DFT (r2SCAN) run on Rb2MgH4 [Pnma, orthorhombic] finished: formation energy = -0.30 eV/atom